Calculated properties

Br4 Cr1 Tl2 (space group Cmce), transition: Curie
functional: r2SCAN+U fit to orders
Curie-Weiss temperature from energy mapping: 438 K
magnon bandwidth from energy mapping: 113 meV